DFT results

Crystal, Space group, Theory, Total spin moment [μB per formula unit]
SrCaIBr₃, #7, r2SCAN+rVV10, 0.00